Simulation summary

NdOs2Si2 [I4/mmm] | r²SCAN | shear elastic modulus 94.2 GPa | Young modulus 235 GPa | Poisson's ratio ν 0.25 | crystal density 11.1 g/cm³ | bulk modulus 156 GPa | universal anisotropic index 0.18
Sn<sub>2</sub>CaAs<sub>2</sub> [R-3m] | r2SCAN+rVV10 | ratio of absorption cross-section to particle volume for a small sphere suspended in water at wavelengths of 400 to 700 nm 5.8 μm²/μm³ | ratio of absorption cross-section to particle volume for a small sphere suspended in water at wavelengths of 700 to 1350 nm 2.3 μm²/μm³
AuBa<sub>5</sub>I<sub>5</sub> [C2/m] | r2SCAN+rVV10 | rms displacement of I along the a axis at 298 K 0.181 angstrom | square root of the b-axis mean-square displacement of I at 298 K 0.247 angstrom | r.m.s. amplitude of thermal vibration of I along the c-axis at T = 298 K 0.181 angstrom
K3CaPu2O9 [Cm] | r2SCAN+U | occupation n_2p per O atom 4.6 | oxygen 2p band centre (filled states only, valence band top at zero) -2.56 eV